Compound, Space group, Functional, Interband ε2 (0.5 eV), Interband ε2 (0.75 eV), Interband ε2 (1 eV), Interband ε2 (1.25 eV), Interband ε2 (1.5 eV), Interband ε2 (2 eV)
YSc3Pd8Sn4, R-3m, r²SCAN, 57, 34, 20, 18, 23, 11